Calculated properties

Q: What does r²SCAN give for EuGa2O7B2 (C2, no. 5)?
A: The volume is 14 Å³ per atom.